Simulation summary

beta-O₂Pt | SG4 | cell volume: 63.88 Å³ | number of formula units Z: 2 | volume per atom: 10.65 Å³
Sr4Te3S (space group Pm-3m) | DFT (PBEsol) | conventional cell volume: 272.3 Å³ | number of formula units Z: 1 | volume per atom: 34.03 Å³